First-principles data

compound  symmetry  case  method  remark  result
Sr2PtGe2  C2/m, monoclinic  -  DFT (r2SCAN)  -  plasma frequency 2.59 eV; rms Fermi velocity 4.24 ×10⁵ m/s; resistivity times mean free path 33.4 ×10⁻¹⁶ Ω m²; lowest plasma frequency 1.03 eV; highest plasma frequency 3.79 eV; resistivity times mean free path along best axis 16.7 ×10⁻¹⁶ Ω m²
Ag3PtCl8  C222  -  r2SCAN+rVV10  -  net spin moment (with spin-orbit coupling) 0.19 μB per formula unit
K2InSb  Pbcm, orthorhombic  121Sb Mössbauer spectrum  r2SCAN+rVV10  -  isomer shift against InSb (Sb) 0.38 mm/s; quadrupole coupling (Sb) 8.55 mm/s; field gradient Vzz (Sb) -19.5 ×10²¹ V/m²; field gradient's asymmetry (Sb) 0.34
Sb2Ga2S5Se  C2  -  DFT-PBEsol  -  transverse speed of sound in a polycrystal 1.836 km/s; elastic Debye temperature 211.0 K
Al2SnBr8  C2/m  -  DFT (r2SCAN)  -  r2SCAN gap without the coupling 3.36 eV
Cu2ZnSiTe2S2  C2, monoclinic  -  strained cells' levels (r2SCAN, without spin-orbit coupling)  -  holes' deformation potential 1.7 eV
ordered CeOBr0.5Cl0.5  P4mm, tetragonal  -  r2SCAN+U  -  energy above hull 5 meV/atom; density 5.85 g/cm³
trigonal Te  P3121  I on Te's site  r2SCAN+rVV10 with HSE06 band edges  further charges may be stable  transition level above valence band (+1/0) 0.60 eV; transition level below conduction band (+1/0) 0.00 eV
LaPd2Ga  Pnma  -  DFT (r2SCAN)  -  electrons per atom (filled shells, La 5d) 2.0; band centre from the Fermi level (filled shells, La 5d) -2.56 eV; electrons per atom (filled shells, La 4f) 0.2; band centre from the Fermi level (filled shells, La 4f) -2.16 eV; electrons per atom (filled shells, Pd 4d) 9.2; band centre from the Fermi level (filled shells, Pd 4d) -3.23 eV
Al4CO4  Cmc2_1, orthorhombic  -  DFT (r2SCAN)  -  bulk over shear modulus 1.89; longitudinal sound speed 9.26 km/s; transverse sound speed 5.16 km/s; mean sound speed 5.75 km/s; Debye temperature 740 K; minimum lattice thermal conductivity 2.0 W/(m K)
CaGe2O5  P-1  (100) surface, ending in O over Ca  DFT (r2SCAN)  -  outer atoms move out from slab middle (O) -0.34 Å
MnPd4Al3  R-3m, rhombohedral  -  DFT (r2SCAN)  -  states at the Fermi level 0.32 per eV per atom
LiCoS4  P2_1/c, monoclinic  -  DFT (r2SCAN)  -  energy above hull 0.0 meV/atom; cohesive energy 3.65 eV/atom; density 3.40 g/cm³
Cr3SeBr7  P3m1, trigonal  -  r2SCAN+U+rVV10  -  mean Bader basin volume (Cr) 10.3 Å³; mean Bader basin volume (Se) 29.4 Å³; mean Bader basin volume (Br) 31.3 Å³
ZrTiMoN3  I4mm, tetragonal  -  DFT (r2SCAN)  -  formation energy -1.38 eV/atom
Ba6Zn6ZrS14  I4/mcm, tetragonal  -  r2SCAN+rVV10  -  hole mass (in the ab plane) 2.1 m_e; hole mass (along c) 1.7 m_e